Simulation summary

Crystal & Space group & System & Method & Remark & Result \\
\hline
Na$_{4}$Pt$_{3}$TiO$_{8}$ & C2/m & Pt vacancy defect, site 4e at 0.25 0.25 0 & r2SCAN with HSE06 band edges & further charges may be stable & unpaired electrons (charge -1) 1; unpaired electrons (charge -2) 0.00 \\
dolomite-type BaTi(BO3)2 & R-3 & interstitial Ti & r2SCAN with HSE06 band edges & further charges may be stable; The perfect crystal gains by a distortion that a defect or a carrier set off in another calculation, so it is probably unstable at 0 K, and these numbers are for the undistorted form & unpaired electrons (charge +4) 0.00; unpaired electrons (charge +3) 1 \\
Y4Ga2O9 & P21/c & Y on Ga's site, site 4e at 0.09 0.67 0.39 & r2SCAN with HSE06 band edges & - & unpaired electrons (charge +3) 1; unpaired electrons (charge +2) 0.00; unpaired electrons (charge +1) 1; unpaired electrons (charge 0) 0.00; unpaired electrons (charge -2) 0.00 \\
BaZrO$_{3}$ & R$\bar{3}$c & Zr antisite on the Ba site & r2SCAN with HSE06 band edges & further charges may be stable & unpaired electrons (charge +2) 0.00; unpaired electrons (charge +1) 1 \\
rock-salt BaSe & Fm$\bar{3}$m & Ba self-interstitial & r2SCAN+rVV10 with HSE06 band edges & further charges may be stable & unpaired electrons (charge +2) 0.00; unpaired electrons (charge +1) 1 \\
CuP10 & P-1 & C on P's site, site 2i at 0.17 0.13 0.01 & r2SCAN+rVV10 with HSE06 band edges & - & unpaired electrons (charge 0) 1; unpaired electrons (charge -1) 0.00 \\
Sr$_{5}$Ge$_{2}$N$_{6}$ & C2/c & Ge self-interstitial & r2SCAN with HSE06 band edges & further charges may be stable & unpaired electrons (charge +4) 0.00; unpaired electrons (charge +2) 0.00; unpaired electrons (charge -1) 1 \\
RbZn$_{2}$(BO$_{3}$)Cl$_{2}$ & R32 & Rb vacancy defect & r2SCAN with HSE06 band edges & - & unpaired electrons (charge +1) 0.00; unpaired electrons (charge 0) 1; unpaired electrons (charge -1) 0.00 \\
HP2-SiS2 & P21/c & F on S's site, site 4e at 0.41 0.14 0.58 & r2SCAN with HSE06 band edges & - & unpaired electrons (charge +1) 0.00; unpaired electrons (charge 0) 1; unpaired electrons (charge -1) 0.00 \\
Mg3HgS4 & Pmn21 & S on Hg's site & r2SCAN with HSE06 band edges & - & unpaired electrons (charge +2) 0.00; unpaired electrons (charge +1) 1; unpaired electrons (charge 0) 0.00; unpaired electrons (charge -1) 1; unpaired electrons (charge -2) 0.00 \\
cubic ZnSe & - & Zn vacancy defect & r2SCAN with HSE06 band edges & - & unpaired electrons (charge -1) 1; unpaired electrons (charge -2) 0.00 \\
Ca3Al2N4 & C2/c & N vacancy, site 8f at 0.16 0.07 0.58 & r2SCAN with HSE06 band edges & further charges may be stable & unpaired electrons (charge +3) 0.00; unpaired electrons (charge +2) 1; unpaired electrons (charge +1) 0.00 \\